Calculated properties

Formula, Symmetry, Case, Functional, Remark, Result
(112) LiNdSb2 surface, "P4/nmm, #129", -, r2SCAN meta-GGA, -, E_vac − E_F 4.3 eV
NbCrSi, P-62m, -, r2SCAN meta-GGA, -, mean Cr spin magnetic moment including the spin polarization it induces 2.19 μB
Al9Fe2O24Si4, "C2/m, #12", -, r2SCAN+U, -, NN Si–O separation 1.63 Å; NN Al–O separation 1.83 Å; NN Fe–O separation 1.86 Å
Cu2ScSi2, "I4/mmm, #139", -, r2SCAN meta-GGA, -, ħω_ph at 50% of cumulative ρ(77 K) 19 meV
Zn2Ga3AlO8, R-3m, -1.5% biaxial strain in the (0001) plane, DFT (PBEsol), -, E_strained − E_unstrained 5.769 meV per atom; half-trace of the in-plane stress tensor (compression negative) -6.199 GPa
Al₂C₃Th₂, Pnnm, "Ba substituting for Th, 1 out of 8", HSE06 hybrid DFT, -, density of states within about 0.4 eV of the Fermi energy 0.189 states/eV per atom
Cu2LaPt3, "P6/mmm, #191", "neutral platinum self-interstitial (Pt_i), 36-atom simulation cell", r2SCAN+SOC, -, density of states within about 0.4 eV of the Fermi energy 0.452 states/eV per atom
AsNiRh, "P4/nmm, #129", electron carriers, r2SCAN + SOC, "The undoped crystal's own electrons and holes change the coefficient by 10 μV/K or more up to 10²¹ per cm³ at 300 K, up to 10²¹ at 600 K and up to 10²¹ at 900 K, and the second set's often at heavier doping and lower temperature too. Those values hang on the overlap, and on giving electrons and holes the same relaxation time. r2SCAN can close a real gap. HSE06 gives these bands no gap", maximum PF/τ at 300 K 0.58 ×10¹⁰ W/(m K² s); maximum PF/τ at 600 K 2.3 ×10¹⁰ W/(m K² s); maximum PF/τ at 900 K 4.8 ×10¹⁰ W/(m K² s)
SrAgBiSe3, P21/m, "(001) surface, ending in Se over BiSe", r2SCAN+rVV10, -, outward displacement of the outermost Se atoms relative to the slab centre -0.01 Å
CHf2Tl, "P63/mmc, #194", -, r2SCAN + SOC, "The undoped crystal's own electrons and holes change the coefficient by 10 μV/K or more up to 10²¹ per cm³ at 300 K, up to 10²¹ at 600 K and up to 10²¹ at 900 K, and the second set's often at heavier doping and lower temperature too. Those values hang on the overlap, and on giving electrons and holes the same relaxation time. r2SCAN can close a real gap. HSE06 gives these bands no gap", thermopower of the undoped material at 300 K assuming DOS-proportional scattering -6 μV/K; thermopower of the undoped material at 600 K assuming DOS-proportional scattering -9 μV/K; thermopower of the undoped material at 900 K assuming DOS-proportional scattering -9 μV/K
(11-20) Ca3GaNa3P4 surface, "P63mc, #186", "outermost layer Na (out of NaCaP), subsurface CaP (out of NaCaP) and NaCaGaP2", r2SCAN meta-GGA, -, outward displacement of the outermost Na atoms relative to the slab centre -0.14 Å
NbMnNi2, P4/mmm, -, r2SCAN meta-GGA, -, N(E_F) 0.42 per eV per atom